LaZnInSe₃ (Cmcm)
functional: r²SCAN+rVV10
volume of the conventional unit cell: 680.6 Å³
number of atoms in the cell: 24

Mg3Pt3Au2B (C2/m)
functional: r2SCAN
conventional cell volume: 565.2 Å³
number of atoms in the cell: 36
volume per atom: 15.70 Å³

MoNi6Zn (Pmm2)
functional: r2SCAN
cell volume V: 90.16 Å³
number of atoms in the cell: 8

AlAs
functional: WC
volume of the conventional unit cell (Z = 4): 183.5 Å³
volume per atom: 22.94 Å³

C₅Sb₄ (R3c)
functional: r²SCAN+D3(BJ)
conventional cell volume (hexagonal axes): 941.4 Å³
number of formula units Z: 6
volume per atom: 17.43 Å³

ordered TbSe₀.₅S₀.₅ (R-3m)
functional: r2SCAN
unit cell volume (hexagonal axes): 272.0 Å³
number of atoms in the cell: 12

In₃Pb (Pm-3m)
functional: WC
volume of the conventional unit cell: 107.3 Å³
number of atoms in the cell: 4

CsK₂I₃ (P-3m1)
functional: r2SCAN
unit cell volume: 294.3 Å³
number of atoms in the cell: 6
volume per atom: 49.05 Å³

cubic BP
functional: LDA
volume of the conventional unit cell: 91.04 Å³
number of atoms in the cell: 8
volume per atom: 11.38 Å³

InAlAsSb (Pmm2)
functional: PBEsol
unit cell volume: 113.3 Å³
number of formula units Z: 1

Pt2Pd2GeSi3 (Pm)
functional: MACE-MPA-0 (machine-learned potential)
cell volume: 122.9 Å³
number of formula units Z: 1

ScIn₂AlO₆ (R3)
functional: PBEsol
cell volume V (hexagonal axes): 337.0 Å³
number of atoms in the cell: 30

K₂Bi₂Ta₂WO₁₂ (Ama2)
functional: r2SCAN
cell volume (Z = 4): 1018 Å³

Pd5PtAg2 (P2/m)
functional: PET-OMat-S (machine-learned potential)
unit cell volume (Z = 1): 126.7 Å³

EuMgAl₃ (I-4m2)
functional: SevenNet-0 (machine-learned potential)
volume of the conventional unit cell: 225.7 Å³
number of atoms in the cell: 10

Na₇Co₂O₆ (C2/c)
functional: BEEF-vdW
unit-cell volume: 889.8 Å³
number of atoms in the cell: 60
volume per atom: 14.83 Å³

Ca₃La₃CdPb (R-3m)
functional: r2SCAN
unit-cell volume (hexagonal axes): 791.2 Å³
number of atoms in the cell: 24

Na₃PdIn₃O₈ (R-3m)
functional: r2SCAN
unit-cell volume (hexagonal axes, Z = 3): 577.8 Å³

Ta₂Mo₅ (C2/m)
functional: PBEsol
cell volume (14 atoms): 222.7 Å³

ScSn2 (I41/amd)
functional: r2SCAN
conventional cell volume: 570.2 Å³
number of formula units Z: 8

Ba₄PbO₅ (I4/m)
functional: r2SCAN
unit cell volume: 410.4 Å³
number of formula units Z: 2
volume per atom: 20.52 Å³

SrMoON₂ (P1)
functional: r2SCAN
unit cell volume (Z = 4): 261.4 Å³

Ca₃Pd₅Ga₆ (Pmmn)
functional: r2SCAN
volume of the conventional unit cell: 510.7 Å³
number of formula units Z: 2
volume per atom: 18.24 Å³

MoW₂N₃ (Cm)
functional: r2SCAN
unit cell volume: 121.9 Å³
number of formula units Z: 2

C₈H₅NiS₅ (P2₁)
functional: r²SCAN+rVV10
conventional cell volume: 521.0 Å³
number of formula units Z: 2
volume per atom: 13.71 Å³

Hf₉N₁₀ (C2/m)
functional: r2SCAN
unit cell volume (Z = 2): 457.1 Å³

Ta₃Ru (P4/mmm)
functional: r²SCAN+SOC
volume of the conventional unit cell (4 atoms): 67.13 Å³

In₂Se₃ (Cm)
functional: r²SCAN+rVV10
unit cell volume: 260.7 Å³
number of atoms in the cell: 10

Ti₂IrGe₂ (C2/m)
functional: PET-OMat-S (machine-learned potential)
unit-cell volume: 326.4 Å³
number of formula units Z: 4
volume per atom: 16.32 Å³

TiB (Pnma)
functional: PBEsol
unit-cell volume (8 atoms): 83.27 Å³

PtMn (Pm-3m)
functional: MACE-MPA-0 (machine-learned potential)
remark: not the ground state
volume of the unit cell: 30.23 Å³
number of formula units Z: 1
volume per atom: 15.12 Å³

EuNBr (C2/m)
functional: r2SCAN
volume of the unit cell: 283.2 Å³
number of formula units Z: 4